NbSTe [F-43m] by DFT (PBE) => unit cell volume (Z = 16) 1219 Å³